Simulation summary

Compound	Space group	Case	lab value	Functional	Remark	Result
Ta2Nd2O7Cl2	C2/m	at 300 K	-	DFT (r2SCAN)	-	median free path (heat carriers) 28 nm; median speed (heat carriers) 2.7 km/s; median lifetime (heat carriers) 9.7 ps
Ti2N2O	Cmc21	-	-	DD-r2SCANH	-	computed band gap 3.60 eV
MgGeP2	I-42d	-	-	DFT (r2SCAN)	-	powder d 53.0 pm/V; largest d with pump and harmonic polarised alike 72.4 pm/V; Miller ratio 0.131 pm/V
ZnRhCo2Sc4	R-3m	-	-	DFT (r2SCAN)	-	elastic constant (C11) 177 GPa; elastic constant (C12) 64.5 GPa; elastic constant (C13) 62.2 GPa; elastic constant (C33) 186 GPa; elastic constant (C44) 60.1 GPa; elastic constant (C14) -1.7 GPa
Cu2RhSc	P3	-	-	PET-MAD, harmonic, on a structure that the potential relaxed and DFT didn't	-	lowest optical phonon at Γ (negative if imaginary) by a learned potential 13 cm⁻¹; highest phonon at Γ without the LO shift by a learned potential 285 cm⁻¹; lowest phonon among the waves that double the cell (negative if imaginary) by a learned potential 7 cm⁻¹; most imaginary phonon (negative, or 0 if there is none) by a learned potential 0 cm⁻¹; top of the phonon spectrum by a learned potential 322 cm⁻¹; mean phonon frequency by a learned potential 169 cm⁻¹
Ru2Sr2GeSi	P4mm	-	-	DFT (r2SCAN)	-	sunlight absorbed by an opaque piece 52 %; daylight through a 10 nm film 40 %; width of hyperbolic range 0.00 eV; mean interband ε2 from 800 to 2500 nm 27
Nb4GaGeC2	P-6m2	-	-	DFT (r2SCAN)	-	field gradient Vzz (Ga) -13.4 ×10²¹ V/m²; field gradient's asymmetry (Ga) 0.00; quadrupole coupling size (Ga) 55.3 MHz; highest NQR line (Ga) 27.6 MHz; field gradient Vzz (Ge) -14.4 ×10²¹ V/m²; field gradient's asymmetry (Ge) 0.00
AgKO2	Cmcm	-	-	hybrid DFT (HSE06)	-	computed band gap 2.72 eV
CuPt-ordered Ga0.5Al0.5As	R3m	-	-	r2SCANh, of the electrons alone, at long wavelengths	-	birefringence 0.015; refractive index 3.040
MgZn3Se2STe	Pm	-	-	PET-MAD-S 1.6 (machine-learned potential)	-	transverse speed of sound in a polycrystal 2.348 km/s; elastic Debye temperature 270.1 K
AlBr3·6H2O	R-3c	-	-	r2SCAN+rVV10	-	hole mass (in the ab plane) 4.2 m_e; hole mass (along c) 1.5 m_e
Bi2In8AsP3	Pm	-	-	HSEsol+SOC	-	computed band gap 0.00 eV
Al2W5C3	R-3m	-	-	SevenNet-l3i5 (machine-learned potential)	without LO-TO splitting	top optical phonon 500 cm-1
BiFrO2	C2/c	-	-	r2SCAN+rVV10	-	energy above hull 0.0 meV/atom; density 7.78 g/cm³; formation energy with spin-orbit coupling -1.378 eV/atom
Ca7Sb3N2	I4/mmm	-	-	r2SCAN+rVV10	-	plasma frequency 2.05 eV; rms Fermi velocity 3.79 ×10⁵ m/s; resistivity times mean free path 45.8 ×10⁻¹⁶ Ω m²; lowest plasma frequency 1.39 eV; highest plasma frequency 2.31 eV; resistivity times mean free path along best axis 36.6 ×10⁻¹⁶ Ω m²
LaBi6RuO32N8	Cm	-	-	r2SCAN+rVV10	-	largest atomic moment 3.16 μB; magnetisation 0.00 T; lead of parallel spins over the best other order -1 meV per magnetic atom
Cd2NaK3F9	P-3m1	-	-	hybrid DFT (HSE06)	-	computed gap of one spin 6.74 eV
MnOHCl	Pnma	-	-	r2SCAN+U+rVV10	-	hole density of states mass 13 m_e; effective density of valence states at 300 K 1.2e+21 per cm³; distance to the next valence band of its spin 0.00 eV
K3SbCl7	Cm	-	-	hybrid DFT (HSE06)	-	sizes of the largest moments within atomic spheres (Sb) 0.18 μB; sizes of the largest moments within atomic spheres (Cl) 0.11 μB
PtIrCaSi2	P4/nmm	-	-	hybrid DFT (HSE06)	-	volume 16.9 Å³/atom
Ag4Zr2Se3S3	Cm	-	-	DFT-PBEsol	-	energy of formation -0.74 eV/atom
ZnNb3Ta6	P21/m	-	-	DFT (r2SCAN)	-	resistivity times mean free path along worst axis 16.7 ×10⁻¹⁶ Ω m²
Cu3NaO2	Ibam	-	-	hybrid DFT (HSE06)	-	net moment 0.00 μB/atom
SrHfO3	R-3c	-	-	DFT-PBEsol	-	lowest optical phonon at the zone centre (negative if imaginary) -41.88 cm⁻¹
Ga2Pt2Ni3	C2/m	-	-	DFT (r2SCAN)	metallic, and in good metals electrons carry most of the heat	bulk over shear modulus 3.45; longitudinal sound speed 4.55 km/s; transverse sound speed 2.08 km/s; mean sound speed 2.35 km/s; Debye temperature 297 K; minimum lattice thermal conductivity 0.88 W/(m K)
Y3Ni4Ge2Si2	Immm	-	-	DFT (r2SCAN)	-	quadrupole coupling size (Ge) 45.1 MHz; highest NQR line (Ge) 6.95 MHz; field gradient Vzz (Si) -1.77 ×10²¹ V/m²; field gradient's asymmetry (Si) 0.78
Sr3IBr5	Cmmm	-	-	r2SCAN+rVV10	-	energy above hull 70 meV/atom; cohesive energy 3.92 eV/atom; density 3.65 g/cm³; formation energy with spin-orbit coupling -2.278 eV/atom
Ta3K2Cl9	C2/m	-	-	r2SCAN+rVV10	-	electron mass (at 12° from a) 2.9 m_e; electron mass (at 12° from the normal to the ab plane) 3.0 m_e; electron mass (along b) 5.3 m_e
Sn3Ge3Se5Te	P4mm	-	-	hybrid DFT (HSE06)	-	computed smallest direct gap 0.545 eV
Th2S3 (thorium sesquisulfide)	Pnma	-	formation enthalpy = -258.6 kcal/mol (298 K, solution calorimetry)	DFT-PBE	-	energy of formation -1.97 eV/atom
Ga6InN5As2	R3m	-	-	DFT (r2SCAN)	-	density 6.009 g/cm³; mean distance to the nearest neighbour 2.045 Å; lattice constant a 3.233 Å; lattice constant c 68.98 Å; mean distance from the N site to its 4 nearest neighbours 1.991 Å
GaSe2	P1	conduction electrons	-	HSE06 + spin-orbit coupling	-	Seebeck coefficient at 300 K (doping 1e+18 per cm³) -415 μV/K; Seebeck coefficient at 300 K (doping 1e+19 per cm³) -244 μV/K; Seebeck coefficient at 300 K (doping 1e+20 per cm³) -121 μV/K; Seebeck coefficient at 300 K (doping 1e+21 per cm³) -44 μV/K